First-principles data

Within DD-RSH-CAM, Ir at the Mo position (Ir_{Mo}) in molybdenite (moly disulfide) in No. 194 (remark: further charges may be stable) is found to have a zero phonon line (hole capture at charge -1) of 0.83 eV, a relaxation energy (hole capture at charge -1) of 0.20 eV, a mean phonon energy (hole capture at charge -1) of 19 meV, a classical barrier to nonradiative capture (hole capture at charge -1) of 0.50 eV, an emission peak if radiative (hole capture at charge -1) of 0.63 eV and an emission width at 300 K (hole capture at charge -1) of 0.24 eV.

Y5Ge3O in No. 193 was studied in r2SCAN, where its states at the Fermi level equals 0.34 per eV per atom.

Ca2AgO3 in Aem2 was studied in r2SCAN, where its density equals 4.82 g/cm³, its energy above competing phases equals 18 meV/atom and its cohesive energy equals 4.81 eV/atom.

Within r2SCAN, CuMnSbS4 in No. 74 (at a temperature of 600 K) is found to have a frequency below which heat is carried (50%) of 40 cm-1 and a frequency below which heat is carried (90%) of 93 cm-1.

Within r²SCAN+rVV10, GaCr3VTe8 in R3m (remark: metallic, and in good metals electrons carry most of the heat) is found to have a bulk over shear modulus of 2.11, a longitudinal sound speed of 3.44 km/s, a transverse sound speed of 1.85 km/s, a mean sound speed of 2.07 km/s, a Debye temperature of 206 K and a minimum lattice thermal conductivity of 0.44 W/(m K).

Rb2NaTaS4 in P-1 was studied in r²SCAN+rVV10, where its calculated band gap equals 2.9 eV.

Within r²SCAN+U, manganic fluoride in No. 136 is found to have a Neel temperature of 129 K, a mean field temperature of 201 K, a Curie Weiss temperature of 159 K, a magnon bandwidth of 48 meV, a fastest magnon speed of 2.9 km/s and a slowest magnon speed of 1.6 km/s. As measured, MnF3 (C2/c) has a Curie-Weiss temperature of 8 K (Curie-Weiss fit 90 to 290 K, magnetic susceptibility). As measured, MnF3 (monoclinic, C2/c) has a Néel temperature of 43 K (A-type).

Ag2ZrS3 in No. 9 was studied in r2SCAN, where its elastic constant (C46) equals -10.0 GPa.

Within r2SCAN, Y3RuCu2 in P4/mmm (remark: metallic, and in good metals electrons carry most of the heat) is found to have a bulk over shear modulus of 2.09, a longitudinal sound speed of 4.57 km/s, a transverse sound speed of 2.47 km/s, a mean sound speed of 2.76 km/s, a Debye temperature of 300 K and a minimum lattice thermal conductivity of 0.71 W/(m K).

Mg5Zn4Sn in No. 123 was studied in r2SCAN, where its colour CIELAB (L*) equals 91, its colour CIELAB (a*) equals 2, its colour CIELAB (b*) equals -2 and its colour CIELAB (C*) equals 3.

NiMnSb(110) on a Co2MnGe(110) substrate was studied in r²SCAN+rVV10, where its work of separation equals 3.67 J/m², its shortest distance across equals 2.46 Å and its contact potential equals -0.15 eV.

Within r²SCAN+U, Tl2UBr2Cl4 in No. 12 is found to have an energy above hull of 8 meV/atom and a density of 5.27 g/cm³.